At the r²SCAN+rVV10 level, Rb2KAg3P2 [R-3m] shows an energy separation ΔE to the next valence band of 0.00 eV.
At the AM05 level, Zr2AlC MAX phase [P6_3/mmc] shows an average DOS within approximately ±0.2 eV of the Fermi level of 0.335 states/eV per atom.
At the DFT (r2SCAN) level, Na2Pt3In [R-3m] shows a closest Pt–In contact distance of 2.70 Å and a Na–Na nearest-neighbor distance of 3.11 Å.
According to DFT (r2SCAN), dolomite-type BaSn(BO3)2 has a Ba c-axis RMS displacement at 298 K of 0.092 Å, a root mean square atomic displacement (Ba, ⊥ c, 298 K) of 0.100 Å, a Sn c-axis RMS displacement at 298 K of 0.088 Å, a root mean square atomic displacement (Sn, ⊥ c, 298 K) of 0.065 Å, a B c-axis RMS displacement at 298 K of 0.096 Å and a root mean square atomic displacement (B, ⊥ c, 298 K) of 0.077 Å.
At the DFT (r2SCAN) level, hexagonal terbium(III) hydroxide shows a phonon cutoff frequency of 3804 cm^-1, a frequency of the highest longitudinal optical (LO) mode at the Γ point of 3804 cm^-1, a ⟨ω_ph⟩ of 879 cm^-1, a Debye characteristic temperature from the first moment of the phonon spectrum of 1687 K, a largest gap in the phonon spectrum of 2957 cm^-1 and a vibrational energy at 0 K of 163.5 meV per atom.
At the the study of a defect (r²SCAN+rVV10, against HSE06's band edges) level, Si_i in Cd5TeSe4 [P3m1] shows a defect formation enthalpy at mid-gap E_F under the growth conditions most favourable to the defect of 2.79 eV and a formation energy of the interstitial with the Fermi level at midgap, referenced to the pure element of 2.79 eV.
At the rVV10 level, Bi3S3Se2 [I4/mmm] shows a ΔH_f of -0.15 eV/atom.
At the DFT (r2SCAN) level, AgBS2 [I-42d] (remark: signs depend on the cell's orientation) shows an ionic contribution to the electro-optic coefficient r41 of -0.87 pm/V and an ionic contribution to the electro-optic coefficient r63 of -0.30 pm/V.
According to an optimally tuned hybrid (PBE-based), TiW2O8 [C2/c] has a tuned short-range Fock exchange fraction α of 20.0 % and a Wannier spread Ω of the orbital used for tuning of 1.11 Å².
At the r²SCAN+rVV10 level, UBrCl4 [P-1] shows an energy above the convex hull of 3 meV per atom, a cohesive energy (E_coh) of 3.98 eV/atom, a ρ_calc of 4.16 g/cm³ and a formation energy E_f calculated with spin–orbit coupling (SOC) of -1.872 eV/atom.
According to r²SCAN+SOC, Li4Ba3Sb4 [Immm] (remark: The undoped crystal's own electrons and holes change the coefficient by 10 μV/K or more up to 10²⁰ per cm³ at 300 K, up to 10²⁰ at 600 K and up to 10²⁰ at 900 K, and the second set's often at heavier doping and lower temperature too. Those values, of which some even have their sign reversed, hang on the overlap, and on giving electrons and holes the same relaxation time. r2SCAN can close a real gap. HSE06 gives these bands a gap of 0.02 eV) has a S (undoped, τ ∝ 1/DOS, 300 K) of -32 μV K⁻¹, a S (undoped, τ ∝ 1/DOS, 600 K) of -55 μV K⁻¹ and a S (undoped, τ ∝ 1/DOS, 900 K) of -68 μV K⁻¹.
At the hybrid DFT (HSE06) level, a neutral Ge-on-Ga antisite in Ca3Pd2Ga3Ge [P31m] (27-atom cell) shows an average DOS within approximately ±0.4 eV of the Fermi level of 0.314 states/eV per atom.
According to DFT (r2SCAN), a WIr contact on Si(110) has an interface energy per unit area of -0.10 J/m².
According to DFT (r2SCAN), RuSbO4 [P2/c] has a net magnetic moment μ of 0.00 μB per atom.
At the PBEsol+DMFT level, Ca2HfVSb4 [P2/m] (on the lattice of Ca2HfZrSb4) shows a maximum long-time d-shell magnetic moment in the paramagnetic phase of 2.177 Bohr magnetons and a largest instantaneous d-shell magnetic moment of 2.633 Bohr magnetons.
At the r²SCAN+rVV10 level, K2NaSnAs2 [Ibam] shows an electron occupation of the 3p subshell per potassium atom of 6.0, a band center ε_3p − E_F of occupied K states of -15.60 eV, an electron occupation of the 5s subshell per tin atom of 1.6, a band center ε_5s − E_F of occupied Sn states of -7.17 eV, an electron occupation of the 5p subshell per tin atom of 2.2 and an electron occupation of the 4s subshell per arsenic atom of 1.7.
At the DFT (r2SCAN) level, CaCu2Ga3 [P6/mmm] shows a ratio of the two largest principal plasma energies (smaller/larger) of 1, an α_sol (flat surface) of 33 %, a daylight transmittance at a film thickness of 200 nm of 0.00 %, a Q_LSP (−ε′/ε″) at 555 nm of 0.50, an optical reflectance for 555 nm light of 56 % and a variation of reflectance R with polarisation at 555 nm of 20 points.
At the hybrid DFT (HSE06) level, a (001)-oriented rubidium pentasulfide surface [P2_12_12_1] (Rb-terminated, with S beneath, from the bulk band edges) shows a surface electron affinity (EA) of 1.41 eV.
Measurements on B (β-rhombohedral, R-3m) find a hole mass of 1.8 m_e. According to LMBJ, alpha-boron [R-3m] has a directionally averaged hole effective mass (harmonic mean) of 0.297 m₀.
At the DFT (r2SCAN) level, plutonium monosilicide [Pnma] shows a plasma energy ħω_p of 1.85 eV, a root-mean-square Fermi velocity of 2.82 ×10⁵ m/s, a λ × ρ_0 of 45.4 ×10⁻¹⁶ Ω m², a lowest free-carrier plasma energy of 1.75 eV, a plasma frequency along the direction where it is highest of 2.01 eV and a resistivity × MFP along the best axis of 45.1 ×10⁻¹⁶ Ω m².
According to r²SCAN+rVV10, C14H9BrN4O [C2/m] has a mean C Bader volume of 9.5 Å^3, a mean H Bader volume of 6.5 Å^3, a mean O Bader volume of 18.6 Å^3, a mean N Bader volume of 13.0 Å^3 and a mean Br Bader volume of 38.4 Å^3.
According to r²SCAN+rVV10, amorphous (ZnO)0.763(WO3)0.206(In2O3)0.031 (remark: a learned potential made the glass) has a mean Born charge of In of 3.31 e, a mean Born charge of O of -1.96 e, a mean Born charge of W of 5.02 e and a mean Born charge of Zn of 2.18 e.
At the DFT (r2SCAN) level, GaAl3N4 [Pmn21] shows a percentage change in lattice constant a for a volume change of 1% of 0.33, a relative change in lattice constant b (%) for a volume expansion of 1% of 0.32 and an axial strain ε_c (%) at a volume strain of 1% of 0.35.
At the MACE-MPA-0 (machine-learned potential) level, MnCr2SnSe6 [R3] shows a ΔH_f of -0.41 eV/atom.